formula; symmetry; case; observed; theory; remark; result
GaCuRh₂; Fm3̄m; -; -; GGA-PBEsol; -; lowest zone-centre optic mode frequency (negative when imaginary) 173.8 cm-1
HfBaSb₂O₈; C2/m; in the BaHfAs₂O₈ lattice; -; r²SCAN+D3(BJ)-ATM; -; "lowest zone-centre optic mode frequency (negative when imaginary) -40.96 cm-1; average ε_∞ 3.466; long-wavelength refractive index n_∞ averaged over polarisation directions 1.862"
ZnHgMgS₃; P3m1; -; -; GGA-PBEsol; -; lowest zone-centre optic mode frequency (negative when imaginary) 35.17 cm-1
rhombohedral barium titanium oxide; -; biaxially strained by +1.6% in the (112̄0) plane; "unstrained BaTiO3 (P4mm): electronic permittivity = 5.4; unstrained BaTiO3 (phase not stated): refractive index = 2.4 (single crystal, at 589 nm, described as isotropic)"; r²SCAN; -; "lowest zone-centre optic mode frequency (negative when imaginary) 153.2 cm-1; average ε_∞ 5.054; long-wavelength refractive index n_∞ averaged over polarisation directions 2.248"
Hg₂Ca₂SiGe; P6̄m2; -; -; PET-OMAD-S (machine-learned potential); -; lowest zone-centre optic mode frequency (negative when imaginary) -74.83 cm-1
Ni₃Co₆WTi₂; R3m; -; -; SevenNet-l3i5 (machine-learned potential); -; lowest zone-centre optic mode frequency (negative when imaginary) 88.74 cm-1
RuLaSrBaO₆; R3; +3% [112̄0] uniaxial strain; -; HSE; not the ground state; lowest zone-centre optic mode frequency (negative when imaginary) 51.68 cm-1
Ag₅CaSi; P4/mmm; -; -; GGA-PBEsol; -; lowest zone-centre optic mode frequency (negative when imaginary) 64.45 cm-1
La₂AsSe; P4/mmm; -; -; SevenNet-0 (machine-learned potential); -; lowest zone-centre optic mode frequency (negative when imaginary) 53.58 cm-1
GaW₂C; P6₃/mmc; -; -; HSE; -; lowest zone-centre optic mode frequency (negative when imaginary) 60.01 cm-1
ZnK₂GeCl₆; R3; -; -; HSE; -; lowest zone-centre optic mode frequency (negative when imaginary) 31.89 cm-1
Pb₂SrO₂I₂; C2/m; +3% biaxial strain parallel to (001), zero out-of-plane strain; -; rVV10; -; lowest zone-centre optic mode frequency (negative when imaginary) 33.33 cm-1
HfCaK₂S₄; P2/m; -; -; GGA-PBEsol; -; lowest zone-centre optic mode frequency (negative when imaginary) 67.18 cm-1
NiFeRe; P3m1; -; -; PET-OMat-S (machine-learned potential); not the ground state; lowest zone-centre optic mode frequency (negative when imaginary) 92.50 cm-1
Sr3SSe2; P-3m1; -; -; GGA-PBEsol; -; "lowest zone-centre optic mode frequency (negative when imaginary) 80.16 cm-1; average ε_∞ 5.223; long-wavelength refractive index n_∞ averaged over polarisation directions 2.285; refractive index difference n_e − n_o -0.003"
Ti₃C₂N; I4/mmm; -; -; HSE; -; lowest zone-centre optic mode frequency (negative when imaginary) 267.8 cm-1